Computed values

orthorhombic germanium monosulfide in Pnma by vdW-DF3-opt2 -> net magnetic moment μ 0.00 μB per atom
double perovskite strontium aluminum tantalate in Fm-3m by r2SCAN+rVV10 -> net magnetic moment μ 0.00 μB per atom
copper ferrite (CuFe2O4) in C2/c by r²SCAN -> net magnetic moment μ 0.14 μB per atom; vs measured: CuFe2O4 (inverse spinel, Fd-3m): saturation moment per atom = 0.186 μB
Rb6Po2S in P-3m1 by r²SCAN -> net magnetic moment μ 0.00 μB per atom
SnAuP in Cc by optB86b-vdW -> net magnetic moment μ 0.00 μB per atom
Sn2AsSe in P4/mmm by GGA-PBEsol -> net magnetic moment μ 0.00 μB per atom
NdPrSb2 in R-3m by r2SCAN+rVV10 (remark: 4f moments left out) -> net magnetic moment μ 0.00 μB per atom
Pt3NaB2 in P6/mmm by r²SCAN -> net magnetic moment μ 0.00 μB per atom
VLiCs2Cl6 in Fm-3m by r2SCAN+rVV10 -> net magnetic moment μ 0.00 μB per atom
Zr2Sc3KCs2S10 in Cm by r2SCAN+rVV10 -> net magnetic moment μ 0.00 μB per atom
Pd3Nb2S8 in Pbam by r²SCAN -> net magnetic moment μ 0.00 μB per atom
VAlCa2O6 in P21/c by r2SCANh -> net magnetic moment μ 0.00 μB per atom
AlBeK3S4 in C2 by GGA-PBE -> net magnetic moment μ 0.00 μB per atom
Sm4N in Pm-3m by r²SCAN (remark: 4f moments left out) -> net magnetic moment μ 0.00 μB per atom
Te3O5F2 in P21 by r2SCAN+rVV10 -> net magnetic moment μ 0.00 μB per atom
TeCl4F2 in I4/m by r2SCAN+D4 -> net magnetic moment μ 0.00 μB per atom